{"compound": "Pt2AgAu", "space_group": "#10", "method": "LDA", "volume of the conventional unit cell (Z = 1) [Å³]": 61.85, "volume per atom [Å³]": 15.46}
{"compound": "BaThN2", "space_group": "P63/mmc", "method": "r²SCAN", "conventional cell volume [Å³]": 157.1, "number of formula units Z": 2}